We ran r2SCAN+rVV10 on cubic Na2Sn2S3 (I213) and found that its conventional cell volume is 677.6 Å³ and its number of atoms in the cell is 28. We ran r2SCAN+rVV10 on NASICON-type NaZr2(PO4)3 and found that its unit-cell volume (hexagonal axes) is 1525 Å³ and its number of formula units Z is 6. When cubic LiBaLaTeO6 (F-43m) is calculated with DFT (r2SCAN), the unit cell volume is 512.0 Å³ and the number of atoms in the cell is 40. We ran DFT-PBEsol on monoclinic Pt3NiGeSi3 (Pm) and found that its unit cell volume is 116.1 Å³ and its number of atoms in the cell is 8. When CoPdNi2N (P4/mmm) is calculated with DFT (r2SCAN) (remark: not the ground state; doubtful), the volume of the conventional unit cell is 53.93 Å³ and the number of atoms in the cell is 5. When TaV5C3 (C2/m) is calculated with DFT (r2SCAN), the cell volume V is 416.9 Å³ and the number of formula units Z is 4. We ran optB86b-vdW on orthorhombic Ti2Mo (Fmmm) and found that its unit cell volume (Z = 4) is 194.0 Å³ and its volume per atom is 16.17 Å³. When tetragonal Ba2PbSnSe6 (P4/mmm) is calculated with SevenNet-l3i5 (machine-learned potential), the unit cell volume (Z = 1) is 314.4 Å³. When triclinic SiSbTe3 (P1) is calculated with r2SCAN+rVV10, the volume of the conventional unit cell is 447.4 Å³ and the number of atoms in the cell is 15. We ran r2SCAN+rVV10 on hexagonal Pd2BiTe (P-6m2) and found that its unit cell volume is 87.44 Å³, its number of atoms in the cell is 4 and its volume per atom is 21.86 Å³. We ran r2SCAN+rVV10 on monoclinic Fr5Br2Cl3 (C2/m) and found that its unit cell volume is 927.0 Å³, its number of atoms in the cell is 20 and its volume per atom is 46.35 Å³. When rhombohedral Cs2K2ZnBi2 (R-3m) is calculated with DFT-PBEsol, the unit-cell volume (hexagonal axes, 21 atoms) is 1003 Å³ and the volume per atom is 47.75 Å³.